At the r2SCAN level, orthorhombic BaLaPd₂Sn₄ (Amm2, orthorhombic) shows an elastic constant C11 of 117 GPa, an elastic constant C12 of 35.0 GPa, an elastic constant C13 of 65.3 GPa, an elastic constant C22 of 93.2 GPa, an elastic constant C23 of 51.9 GPa and an elastic constant C33 of 106 GPa.
At the r²SCAN+rVV10 level, rhombohedral Bi₂Sn₃Se₆ (R-3m, rhombohedral) shows an elastic constant C11 of 88.3 GPa, an elastic constant C12 of 25.0 GPa, an elastic constant C13 of 27.1 GPa, an elastic constant C33 of 50.0 GPa, an elastic constant C44 of 28.9 GPa and an elastic constant C14 of -13.8 GPa.
At the r2SCAN level, monoclinic RbUO₃Cl (P2₁/m, monoclinic) shows an elastic constant C44 of 14.5 GPa, an elastic constant C55 of 7.7 GPa, an elastic constant C66 of 21.6 GPa, an elastic constant C15 of -1.4 GPa, an elastic constant C25 of 3.9 GPa and an elastic constant C35 of 1.5 GPa.
At the r2SCAN level, tetragonal Y₂NiCu₃Al₄ (P-4m2, tetragonal) shows an elastic constant C11 of 169 GPa, an elastic constant C12 of 55.2 GPa, an elastic constant C13 of 86.1 GPa, an elastic constant C33 of 143 GPa, an elastic constant C44 of 38.0 GPa and an elastic constant C66 of 46.9 GPa.
According to r²SCAN+U, monoclinic YFeGe₂O₇ (C2/m, monoclinic) has an elastic constant C11 of 253 GPa, an elastic constant C12 of 112 GPa, an elastic constant C13 of 95.4 GPa, an elastic constant C22 of 140 GPa, an elastic constant C23 of 69.7 GPa and an elastic constant C33 of 196 GPa.
According to r2SCAN, tetragonal CaScMg (P4/nmm, tetragonal) has an elastic constant C11 of 53.7 GPa, an elastic constant C12 of 21.5 GPa, an elastic constant C13 of 21.0 GPa, an elastic constant C33 of 52.5 GPa, an elastic constant C44 of 26.2 GPa and an elastic constant C66 of 37.0 GPa.
According to r2SCAN, monoclinic Ca₂Ni₂In (C2/c, monoclinic) has an elastic constant C11 of 99.8 GPa, an elastic constant C12 of 36.6 GPa, an elastic constant C13 of 53.0 GPa, an elastic constant C22 of 87.5 GPa, an elastic constant C23 of 42.8 GPa and an elastic constant C33 of 105 GPa.
At the r²SCAN+rVV10 level, rhombohedral SbSe₂ (R-3m, rhombohedral) shows an elastic constant C11 of 82.3 GPa, an elastic constant C12 of 39.8 GPa, an elastic constant C13 of 15.0 GPa, an elastic constant C33 of 31.2 GPa, an elastic constant C44 of 7.4 GPa and an elastic constant C14 of -2.5 GPa.
According to r2SCAN, Ca5Pd6Si6 (Im-3m) has an elastic constant C11 of 163 GPa, an elastic constant C12 of 47.9 GPa and an elastic constant C44 of 47.3 GPa.
According to r²SCAN+U, triclinic AgMoF₆ (P-1, triclinic) has an elastic constant C11 of 20.7 GPa, an elastic constant C12 of 8.5 GPa, an elastic constant C13 of 11.3 GPa, an elastic constant C22 of 19.1 GPa, an elastic constant C23 of 13.0 GPa and an elastic constant C33 of 20.3 GPa.
According to r2SCAN, monoclinic Ca₂YRuO₆ (Pc, monoclinic) has an elastic constant C44 of 72.8 GPa, an elastic constant C55 of 52.5 GPa, an elastic constant C66 of 75.3 GPa, an elastic constant C15 of 0.0 GPa, an elastic constant C25 of 19.7 GPa and an elastic constant C35 of -17.5 GPa.
According to r2SCAN, monoclinic Ca₂Ag₂Ge (C2/c, monoclinic) has an elastic constant C11 of 89.8 GPa, an elastic constant C12 of 38.1 GPa, an elastic constant C13 of 46.1 GPa, an elastic constant C22 of 71.3 GPa, an elastic constant C23 of 50.3 GPa and an elastic constant C33 of 68.4 GPa.
According to r²SCAN+rVV10, orthorhombic Cs₂Zn₃SnAs₄ (C222, orthorhombic) has an elastic constant C11 of 71.5 GPa, an elastic constant C12 of 16.8 GPa, an elastic constant C13 of 31.9 GPa, an elastic constant C22 of 44.5 GPa, an elastic constant C23 of 16.7 GPa and an elastic constant C33 of 71.5 GPa.
According to r2SCAN, YIn (Cmcm) has an elastic constant C11 of 83.7 GPa, an elastic constant C12 of 35.2 GPa, an elastic constant C13 of 53.5 GPa, an elastic constant C22 of 131 GPa, an elastic constant C23 of 34.4 GPa and an elastic constant C33 of 94.2 GPa.
At the r2SCAN level, tetragonal Ti₄RuCu (P4/mmm, tetragonal) shows an elastic constant C11 of 284 GPa, an elastic constant C12 of 81.5 GPa, an elastic constant C13 of 110 GPa, an elastic constant C33 of 195 GPa, an elastic constant C44 of 83.4 GPa and an elastic constant C66 of 60.1 GPa.
At the r2SCAN level, monoclinic HfZrTiNi₂Pd₂As₄ (Pm, monoclinic) shows an elastic constant C11 of 203 GPa, an elastic constant C12 of 107 GPa, an elastic constant C13 of 91.3 GPa, an elastic constant C22 of 217 GPa, an elastic constant C23 of 106 GPa and an elastic constant C33 of 253 GPa.